First-principles data

When CuCs2SbCl6 (Fm-3m) is calculated with HSE06 hybrid DFT, the theoretical lowest direct bandgap is 2.83 eV, the bandgap calculated with spin–orbit coupling (SOC) is 1.62 eV and the theoretical SOC-corrected minimum direct gap is 2.63 eV. Experimentally, CuCs2SbCl6 (double perovskite, Fm-3m) has an optical gap of 1.5 eV (film, 298 K, direct, UV-Vis Tauc plot).

When HfCuRbTe3 (Cmcm) is calculated with HSE06 hybrid DFT, the theoretical lowest direct bandgap is 0.38 eV, the bandgap calculated with spin–orbit coupling (SOC) is 0.18 eV, the crystallographic density Dx is 6.30 g/cm³ and the decomposition energy ΔEd (compound minus competing phases) is 13 meV/atom.

We ran HSE06 hybrid DFT on Ir2SrP2 (P3221) and found that its theoretical lowest direct bandgap is 0.64 eV.

When GaScI4 (C2/m) is calculated with HSE06 hybrid DFT, the theoretical lowest direct bandgap is 1.18 eV, the bandgap calculated with spin–orbit coupling (SOC) is 1.10 eV and the theoretical SOC-corrected minimum direct gap is 1.12 eV.

When SnMgSrSe4 (Fdd2) is calculated with revPBE, the theoretical lowest direct bandgap is 1.87 eV.

When ZnInAlTe4 (I-4) is calculated with HSE06 hybrid DFT, the theoretical lowest direct bandgap is 1.93 eV and the bandgap calculated with spin–orbit coupling (SOC) is 1.59 eV.

When BiBaLiS3 (Pnma) is calculated with HSE06 hybrid DFT, the theoretical lowest direct bandgap is 2.34 eV, the bandgap calculated with spin–orbit coupling (SOC) is 1.28 eV and the theoretical SOC-corrected minimum direct gap is 1.63 eV.

We ran r2SCAN meta-GGA on Cs5KAsI3 (P4/nmm) and found that its theoretical lowest direct bandgap is 1.16 eV.

We ran HSE06 hybrid DFT on CoTaTe2 (P3m1) and found that its theoretical lowest direct bandgap is 1.13 eV, its bandgap calculated with spin–orbit coupling (SOC) is 0.71 eV and its theoretical SOC-corrected minimum direct gap is 1.06 eV.

We ran HSE06 hybrid DFT on K3YbV2O8 (P-3m1) and found that its theoretical lowest direct bandgap is 4.83 eV.

When Bi2PbMg2 (P-3m1) is calculated with optB86b-vdW, the theoretical lowest direct bandgap is 0.37 eV.

We ran HSE06 hybrid DFT on TcK6F12 (P-1) and found that its theoretical lowest direct bandgap is 1.49 eV.